BaBiPt (P-6m2) by PBEsol => unit cell volume (3 atoms) 90.60 Å³, volume per atom 30.20 Å³